Computed values

Ce2AgO2S2 (P-3m1) | r²SCAN | real part of the dielectric function at 633 nm: 8.3 | imaginary relative permittivity (2nk) at 633 nm: 0.42